At the r²SCAN+D3(BJ) level, C5H3I2N (Fmm2) shows a cell volume of 709.2 Å³ and a number of atoms in the cell of 44.

At the HSE06 level, α-V₂Mg₂O₇ shows a cell volume of 516.1 Å³ and a number of atoms in the cell of 44.

At the PET-MAD-S 1.6 (machine-learned potential) level, Al₂Se₃ (#33) shows a cell volume of 884.3 Å³ and a number of formula units Z of 8.

According to PET-OMat-S (machine-learned potential), Sn₂Ru (#140) has a cell volume (12 atoms) of 241.1 Å³.

According to r2SCAN, RuSrO₄ (#88) has a cell volume (24 atoms) of 349.9 Å³.

At the r2SCAN level, Fe₂Sm₃Ge₇ (#65) shows a cell volume of 459.8 Å³, a number of formula units Z of 2 and a volume per atom of 19.16 Å³.

At the r2SCAN level, SnInIrBa (#160) shows a cell volume (hexagonal axes, 12 atoms) of 340.6 Å³.

At the vdW-DF3-opt1 level, InSe (#58) (remark: doubtful: it relaxed to a cell whose proportions differ from the given one's by over 8%) shows a cell volume of 206.1 Å³ and a number of atoms in the cell of 8.

According to HSE06, In4AsPSb2 (I-4) has a cell volume of 492.8 Å³, a number of formula units Z of 2 and a volume per atom of 30.80 Å³.

At the r²SCAN+rVV10 level, TlC₆F (#156) shows a cell volume (Z = 1) of 105.1 Å³ and a volume per atom of 13.14 Å³.

According to MACE-MPA-0 (machine-learned potential), RhRuFeGe (#216) has a cell volume of 220.0 Å³, a number of formula units Z of 4 and a volume per atom of 13.75 Å³.

At the r2SCAN level, MgB₂C₂ (#60) shows a cell volume of 189.4 Å³ and a number of atoms in the cell of 20.

According to r²SCAN-L, Al₂SrTe₄ (#97) has a cell volume (Z = 2) of 469.6 Å³.

At the EAM (force field) level, NiPd₃ (#15) shows a cell volume (16 atoms) of 224.2 Å³.

At the r²SCAN+rVV10 level, TcLi₂CsBr₈ (#2) shows a cell volume (12 atoms) of 352.4 Å³.

According to vdW-DF2, CuBiOSe (#129) has a cell volume (Z = 2) of 158.1 Å³.

At the r²SCAN+rVV10 level, TlSbSe₂ (#1) shows a cell volume of 240.2 Å³ and a number of atoms in the cell of 8.

At the MACE-MPA-0 (machine-learned potential) level, AgCu2AsTe3S (Cm) shows a cell volume of 424.9 Å³ and a number of formula units Z of 2.

According to r²SCAN+rVV10, Bi2PtO4 (P4/ncc) has a cell volume (Z = 4) of 438.5 Å³ and a volume per atom of 15.66 Å³.

At the r²SCAN+rVV10 level, HfCl₂Br₂ (#13) shows a cell volume of 297.2 Å³ and a number of formula units Z of 2.

At the SevenNet-l3i5 (machine-learned potential) level, LuY2Fe9 (R-3m) shows a cell volume (hexagonal axes) of 542.4 Å³ and a number of atoms in the cell of 36.

At the MACE-MPA-0 (machine-learned potential) level, TaVNb2O10 (P1) shows a cell volume (14 atoms) of 196.8 Å³.

According to PBE, hexagonal MgB₂ has a cell volume (Z = 1) of 28.82 Å³.

According to r2SCAN, Ir₅Co₃ (#15) has a cell volume (32 atoms) of 420.5 Å³.